CaGe(BF$_{4}$)Cl$_{3}$ [R$\bar{3}$, #148] by r²SCAN+rVV10 → volume of the conventional unit cell (hexagonal axes, 60 atoms) 1239 Å³
LaZn$_{5}$P [P4/mmm, #123] by PET-OMat-S (machine-learned potential) → volume of the conventional unit cell (Z = 1) 143.1 Å³, volume per atom 20.45 Å³
K$_{3}$NaCu$_{2}$As$_{2}$ [Pmm2, #25] by r²SCAN → volume of the conventional unit cell 418.7 Å³, number of formula units Z 2
Ag23Hg(AsO4)7(SO4) [C2] by r²SCAN → volume of the conventional unit cell 1875 Å³, number of formula units Z 2
Ce$_{3}$HgN [Pm$\bar{3}$m, #221] by PBE → volume of the conventional unit cell (Z = 1) 118.4 Å³
Al$_{5}$Pb$_{2}$Te$_{2}$ [P4/m, #83] by r²SCAN+rVV10 → volume of the conventional unit cell 663.7 Å³, number of formula units Z 3, volume per atom 24.58 Å³
MnPd$_{2}$Au$_{3}$ [Fddd, #70] by r²SCAN → volume of the conventional unit cell (48 atoms) 780.0 Å³
Tl$_{2}$SbBi [Ima2, #46] by PBEsol → volume of the conventional unit cell (Z = 8) 1232 Å³
YTa6C3S6 [C2/m] by r²SCAN → volume of the conventional unit cell (Z = 2) 536.0 Å³
Pd$_{3}$PtS$_{4}$ [P4$_{2}$/m, #84] by r²SCAN → volume of the conventional unit cell (Z = 2) 277.0 Å³
Mg3Hg4STe6 [R3m] by PET-OMAD-S (machine-learned potential) → volume of the conventional unit cell (hexagonal axes) 1364 Å³, number of formula units Z 3, volume per atom 32.48 Å³
UTi$_{4}$N$_{4}$ [I4/m, #87] by r²SCAN → volume of the conventional unit cell (18 atoms) 209.9 Å³
BiOBr [Pnma] by PBEsol → volume of the conventional unit cell (Z = 4) 257.4 Å³, volume per atom 21.45 Å³
NbRhAg2 [P4/mmm] by PET-OMAD-S (machine-learned potential) → volume of the conventional unit cell 64.23 Å³, number of atoms in the cell 4
Rh$_{2}$CoAl$_{3}$ [Cmmm, #65] by SevenNet-0 (machine-learned potential) → volume of the conventional unit cell 156.2 Å³, number of formula units Z 2, volume per atom 13.01 Å³
C$_{6}$H$_{6}$S$_{4}$ [P2$_{1}$, #4] by HSE06+D3 → volume of the conventional unit cell (32 atoms) 435.1 Å³
Sn2SSe [Amm2] by LDA → volume of the conventional unit cell 192.3 Å³, number of atoms in the cell 8
copper monoiodide [Cmcm, #63] by revPBE → volume of the conventional unit cell 224.7 Å³, number of formula units Z 4, volume per atom 28.09 Å³
GdCd$_{2}$ [P6/mmm, #191] by PBEsol → volume of the conventional unit cell (3 atoms) 70.69 Å³
Ca$_{2}$TiMnBi$_{4}$ [P$\bar{4}$m2, #115] by PBEsol (remark: doubtful) → volume of the conventional unit cell (8 atoms) 211.0 Å³
silver tetrachloroaurate [P2$_{1}$/c, #14] by rev-vdW-DF2 → volume of the conventional unit cell 287.8 Å³, number of atoms in the cell 12
Pd$_{3}$Ag [I4/mmm, #139] by optB86b-vdW → volume of the conventional unit cell 123.1 Å³, number of atoms in the cell 8
Nd$_{3}$Ga$_{3}$Al$_{2}$SnO$_{14}$ [P321, #150] by r²SCAN → volume of the conventional unit cell (23 atoms) 293.9 Å³
Fe$_{2}$GaAs$_{2}$ [Pm, #6] by r²SCAN → volume of the conventional unit cell (5 atoms) 92.20 Å³